Calculated properties

Within DFT-HSE06, NiZrO3 (R-3) (remark: doubtful) is found to have a mean electron mass of 1.50 m_e.